{"formula": "BeZn2MgO4", "sg": "I-42m", "xc": "DFT (r2SCAN)", "remark": "signs depend on the cell's orientation", "ionic Pockels tensor component r63^ion [pm/V]": -0.99, "ionic Pockels tensor component r41^ion [pm/V]": -0.80}
{"formula": "BeMgTe2", "sg": "Pmn21", "xc": "r2SCAN and r2SCAN+rVV10", "remark": "signs depend on the cell's orientation", "ionic Pockels tensor component r23^ion [pm/V]": 0.34, "ionic Pockels tensor component r42^ion [pm/V]": 0.58, "ionic Pockels tensor component r33^ion [pm/V]": -0.38, "ionic Pockels tensor component r13^ion [pm/V]": -0.86, "ionic Pockels tensor component r51^ion [pm/V]": -0.86}
{"formula": "GaAl2Sb3", "sg": "Cc", "xc": "r2SCAN and r2SCAN+rVV10", "remark": "signs depend on the cell's orientation", "ionic Pockels tensor component r33^ion [pm/V]": 0.75, "ionic Pockels tensor component r21^ion [pm/V]": 0.53, "ionic Pockels tensor component r62^ion [pm/V]": 0.53, "ionic Pockels tensor component r11^ion [pm/V]": -0.54, "ionic Pockels tensor component r51^ion [pm/V]": -0.38, "ionic Pockels tensor component r42^ion [pm/V]": -0.38}
{"formula": "InBiSe3", "sg": "Cmc21", "xc": "r2SCAN and r2SCAN+rVV10", "remark": "signs depend on the cell's orientation", "ionic Pockels tensor component r33^ion [pm/V]": 13.0, "ionic Pockels tensor component r23^ion [pm/V]": -7.88, "ionic Pockels tensor component r13^ion [pm/V]": -5.63, "ionic Pockels tensor component r51^ion [pm/V]": -4.81, "ionic Pockels tensor component r42^ion [pm/V]": 1.39}
{"formula": "AlInCu2SeS3", "sg": "P1", "xc": "DFT (r2SCAN)", "remark": "signs depend on the cell's orientation", "ionic Pockels tensor component r23^ion [pm/V]": -0.10, "ionic Pockels tensor component r42^ion [pm/V]": -0.20, "ionic Pockels tensor component r41^ion [pm/V]": -1.16, "ionic Pockels tensor component r52^ion [pm/V]": -1.16, "ionic Pockels tensor component r63^ion [pm/V]": -1.12, "ionic Pockels tensor component r22^ion [pm/V]": -0.10}
{"formula": "VCu3Te2Se2", "sg": "Cmm2", "xc": "DFT (r2SCAN)", "remark": "signs depend on the cell's orientation", "ionic Pockels tensor component r51^ion [pm/V]": 0.22, "ionic Pockels tensor component r33^ion [pm/V]": -0.34, "ionic Pockels tensor component r13^ion [pm/V]": 0.81, "ionic Pockels tensor component r42^ion [pm/V]": -0.47, "ionic Pockels tensor component r23^ion [pm/V]": -0.22}
{"formula": "Mg4CdS5", "sg": "P3m1", "xc": "DFT (r2SCAN)", "remark": "signs depend on the cell's orientation", "ionic Pockels tensor component r33^ion [pm/V]": -1.12, "ionic Pockels tensor component r22^ion [pm/V]": 0.37, "ionic Pockels tensor component r13^ion [pm/V]": 0.10, "ionic Pockels tensor component r51^ion [pm/V]": 0.14}
{"formula": "ordered MgTe0.8S0.2", "sg": "I-4m2", "xc": "r2SCAN and r2SCAN+rVV10", "remark": "signs depend on the cell's orientation", "ionic Pockels tensor component r13^ion [pm/V]": -0.46, "ionic Pockels tensor component r51^ion [pm/V]": -0.54}
{"formula": "GeNb2O6", "sg": "R3", "xc": "DFT (r2SCAN)", "remark": "signs depend on the cell's orientation", "ionic Pockels tensor component r22^ion [pm/V]": 6.68, "ionic Pockels tensor component r51^ion [pm/V]": -4.26, "ionic Pockels tensor component r33^ion [pm/V]": 1.92, "ionic Pockels tensor component r11^ion [pm/V]": -0.96, "ionic Pockels tensor component r41^ion [pm/V]": 0.53, "ionic Pockels tensor component r13^ion [pm/V]": 0.19}
{"formula": "vanadium pentoxide", "sg": "Fdd2", "xc": "DFT (r2SCAN)", "remark": "signs depend on the cell's orientation", "ionic Pockels tensor component r42^ion [pm/V]": -2.75, "ionic Pockels tensor component r33^ion [pm/V]": -1.90, "ionic Pockels tensor component r51^ion [pm/V]": -2.36, "ionic Pockels tensor component r23^ion [pm/V]": -0.08, "ionic Pockels tensor component r13^ion [pm/V]": 0.10}
{"formula": "zinc orthotellurate", "sg": "R3", "xc": "DFT (r2SCAN)", "remark": "signs depend on the cell's orientation", "ionic Pockels tensor component r33^ion [pm/V]": 1.54, "ionic Pockels tensor component r13^ion [pm/V]": 1.10, "ionic Pockels tensor component r11^ion [pm/V]": 0.37, "ionic Pockels tensor component r22^ion [pm/V]": 0.34, "ionic Pockels tensor component r51^ion [pm/V]": -0.09, "ionic Pockels tensor component r41^ion [pm/V]": -0.04}
{"formula": "GeTa2O6", "sg": "Cc", "xc": "DFT (r2SCAN)", "remark": "signs depend on the cell's orientation", "ionic Pockels tensor component r53^ion [pm/V]": 4.63, "ionic Pockels tensor component r13^ion [pm/V]": 4.64, "ionic Pockels tensor component r33^ion [pm/V]": 4.33, "ionic Pockels tensor component r11^ion [pm/V]": 4.09, "ionic Pockels tensor component r51^ion [pm/V]": 2.81, "ionic Pockels tensor component r31^ion [pm/V]": 2.63}
{"formula": "Al2Si2O9H4", "sg": "P1", "xc": "r2SCAN and r2SCAN+rVV10", "remark": "signs depend on the cell's orientation", "ionic Pockels tensor component r33^ion [pm/V]": -2.42, "ionic Pockels tensor component r13^ion [pm/V]": -0.34, "ionic Pockels tensor component r52^ion [pm/V]": -0.26, "ionic Pockels tensor component r62^ion [pm/V]": -0.13, "ionic Pockels tensor component r53^ion [pm/V]": 0.21, "ionic Pockels tensor component r63^ion [pm/V]": -0.12}
{"formula": "KCu2NbS4", "sg": "Ama2", "xc": "DFT (r2SCAN)", "remark": "signs depend on the cell's orientation", "ionic Pockels tensor component r51^ion [pm/V]": -1.11, "ionic Pockels tensor component r42^ion [pm/V]": 0.16, "ionic Pockels tensor component r13^ion [pm/V]": 0.31, "ionic Pockels tensor component r23^ion [pm/V]": -0.27, "ionic Pockels tensor component r33^ion [pm/V]": 0.74}
{"formula": "BaB5O7F3", "sg": "Cmc21", "xc": "DFT (r2SCAN)", "remark": "signs depend on the cell's orientation", "ionic Pockels tensor component r51^ion [pm/V]": 0.68, "ionic Pockels tensor component r13^ion [pm/V]": 0.34, "ionic Pockels tensor component r33^ion [pm/V]": -0.14, "ionic Pockels tensor component r42^ion [pm/V]": -0.09, "ionic Pockels tensor component r23^ion [pm/V]": 0.20}
{"formula": "HgBaS2", "sg": "Pmc21", "xc": "r2SCAN and r2SCAN+rVV10", "remark": "signs depend on the cell's orientation", "ionic Pockels tensor component r51^ion [pm/V]": 4.19, "ionic Pockels tensor component r13^ion [pm/V]": 3.69, "ionic Pockels tensor component r23^ion [pm/V]": -0.01, "ionic Pockels tensor component r33^ion [pm/V]": -1.43, "ionic Pockels tensor component r42^ion [pm/V]": -0.67}